With r2SCAN+U, we obtain for AgVO(AsO4) (C2/c) a modulus of rigidity (G) of 49.8 GPa, a Young's modulus of elasticity of 131 GPa, a Poisson ratio of 0.31, a volumetric mass density of 5.45 g/cm^3, a bulk modulus of 114 GPa and a universal elastic anisotropy index of 1.5.
With r2SCAN, we obtain for Sr2NiZn3 (Pmm2) a modulus of rigidity (G) of 17.0 GPa, a Young's modulus of elasticity of 45.1 GPa, a Poisson ratio of 0.33, a volumetric mass density of 5.00 g/cm^3, a bulk modulus of 42.3 GPa and a universal elastic anisotropy index of 0.20.
With r2SCAN, we obtain for La2AuO4 (Cmce) a modulus of rigidity (G) of 27.3 GPa, a Young's modulus of elasticity of 76.3 GPa, a Poisson ratio of 0.40, a volumetric mass density of 8.14 g/cm^3, a bulk modulus of 117 GPa and a universal elastic anisotropy index of 6.2.
Calculations on RbBi2Br7 (P-1) with r2SCAN+rVV10 yield a modulus of rigidity (G) of 5.9 GPa, a Young's modulus of elasticity of 15.8 GPa, a Poisson ratio of 0.33, a volumetric mass density of 5.05 g/cm^3, a bulk modulus of 15.4 GPa and a universal elastic anisotropy index of 0.58.
Calculations on Zr2Ru6B (Fm-3m) with r2SCAN yield a modulus of rigidity (G) of 105 GPa, a Young's modulus of elasticity of 277 GPa, a Poisson ratio of 0.32, a volumetric mass density of 10.3 g/cm^3, a bulk modulus of 250 GPa and a universal elastic anisotropy index of 0.25.
Calculations on FeRu6Al5 (Cmmm) with r2SCAN yield a modulus of rigidity (G) of 126 GPa, a Young's modulus of elasticity of 317 GPa, a Poisson ratio of 0.26, a volumetric mass density of 8.38 g/cm^3, a bulk modulus of 224 GPa and a universal elastic anisotropy index of 0.16.
Calculations on Ca3Mg2Al7 (R-3m) with r2SCAN yield a modulus of rigidity (G) of 40.3 GPa, a Young's modulus of elasticity of 97.7 GPa, a Poisson ratio of 0.21, a volumetric mass density of 2.32 g/cm^3, a bulk modulus of 56.2 GPa and a universal elastic anisotropy index of 0.02.
With r2SCAN, we obtain for NiPt3Al2 (Cmmm) a modulus of rigidity (G) of 80.3 GPa, a Young's modulus of elasticity of 215 GPa, a Poisson ratio of 0.34, a volumetric mass density of 14.1 g/cm^3, a bulk modulus of 222 GPa and a universal elastic anisotropy index of 0.95.